Simulation summary

According to HSE06, interstitial N in amorphous TeO2 (mean over sites, Fermi level at the valence band's top, against N2 molecules) (remark: this method failed its lab check; a learned potential made the glass) has a formation energy (charge +1) of 1.36 eV, a formation energy (charge 0) of 3.16 eV, a formation energy (charge -1) of 5.03 eV, a formation energy (charge -2) of 7.72 eV and a formation energy (charge -3) of 8.82 eV.
According to r2SCAN, Cu2 Pt1 [I41/amd] has a states at Fermi level with spin-orbit coupling of 0.51 per eV per atom and a cohesive energy with spin-orbit coupling of 4.46 eV/atom.
According to r²SCAN+rVV10, Cs2 S2 Se1 Si1 [C2/m] has a hole mass (along b) of 1.2 m_e, a hole mass (at 13° from [101]) of 3.1 m_e and a hole mass (at 10° from [10−1]) of 4.4 m_e.
According to BEEF-vdW, Hg3 Te7 Zn4 [R3m] (biaxial ε_∥ = -1.5%, (0001) plane) has a calculated band gap of 0.00 eV.
At the r2SCAN level, MgHfIrPt [I-4m2] shows a field gradient Vzz (Mg) of -0.07 ×10²¹ V/m², a field gradient's asymmetry (Mg) of 0.00, a quadrupole coupling size (Mg) of 0.344 MHz, a highest NQR line (Mg) of 0.103 MHz and a field gradient's asymmetry (Hf) of 0.00.
At the HSE06 level, ordered Mg0.25Cd0.5Zn0.25Se [R3m] shows a calculated smallest direct gap of 1.856 eV.
According to r²SCAN+rVV10, Fm-3m LaN(100) on P-62m CaP(10-10) has a work of separation of 0.96 J/m², a shortest distance across of 2.61 Å and an interface dipole of -0.59 eV.
At the PBEsol level, N on the C site (N_C) in C1 Ga1 Mn1 Ti1 [P-6m2] (1 out of 8) shows a density of states within about 0.4 eV of the Fermi level of 0.622 states/eV per atom, a spin polarisation near the Fermi level of -19.54 %, a net spin moment of the cell of 6.95 μB and a largest spin moment on one atom of 1.087 μB.
At the r2SCAN level, Li4Yb3Ge2N6 [C2/m] shows a sunlight absorbed by an opaque piece of 78 %, a daylight through a 10 nm film of 80 %, a width of hyperbolic range of 0.00 eV and a mean interband ε2 from 800 to 2500 nm of 5.9.
At the r2SCAN level, In1 N2 P1 Ti4 [P-6m2] (remark: metallic, and in good metals electrons carry most of the heat) shows a bulk over shear modulus of 1.50, a longitudinal sound speed of 7.51 km/s, a transverse sound speed of 4.46 km/s, a mean sound speed of 4.94 km/s, a Debye temperature of 622 K and a minimum lattice thermal conductivity of 1.6 W/(m K).
According to r2SCAN, La2Mn3Cu9P7 [P-6] has an interband ε2 (0.5 eV) of 11, an interband ε2 (0.75 eV) of 11, an interband ε2 (1 eV) of 13, an interband ε2 (1.25 eV) of 18, an interband ε2 (1.5 eV) of 20 and an interband ε2 (2 eV) of 22.
According to r2SCAN, Ag1 S4 Y5 [C2/m] has an electrons per atom (filled shells, Ag 4d) of 9.7, a band centre from the Fermi level (filled shells, Ag 4d) of -5.62 eV, an electrons per atom (filled shells, Y 4d) of 2.2, an electrons per atom (filled shells, S 3p) of 4.6 and a band centre from the Fermi level (filled shells, S 3p) of -5.29 eV.